Computed values

Ba4ZnBi5 (C2/m) / PBEsol / formation energy -0.73 eV per atom
GeSb2S4 (R-3m, no. 166) / PET-MAD-S 1.6 (machine-learned potential) (remark: doubtful: it includes the strain energy of another functional's geometry) / formation energy -0.06 eV per atom
Fe3NiPd12 (P4/mmm, no. 123) / r²SCAN / formation energy -0.11 eV per atom
K3Cu3Th2S7 (Cmcm, no. 63) / SCAN / formation energy -1.52 eV per atom
Y2WO6 (P2_12_12_1, no. 19) / HSE06 / formation energy -3.13 eV per atom; vs observed: Y2WO6 (P2/c): formation enthalpy -2929 kJ/mol
half-Heusler LuPtBi / r2SCAN+D3 / formation energy -1.10 eV per atom
TiNbAuAl (Pmmm, no. 47) / r²SCAN / formation energy -0.41 eV per atom
FrAmO2 (P63/mmc) / r²SCAN / formation energy -2.42 eV per atom
Ti6Al2N (I4/mmm) / r²SCAN / formation energy -0.69 eV per atom
Ag2Cu3In (P-62m, no. 189) / LDA / formation energy 0.08 eV per atom
Ta2CdBr6 (C2/m, no. 12) / r2SCAN+rVV10 (remark: doubtful: it includes the strain energy of another functional's geometry) / formation energy -0.98 eV per atom
Ni2Pt2Cu3 (C2/m, no. 12) / r²SCAN / formation energy -0.09 eV per atom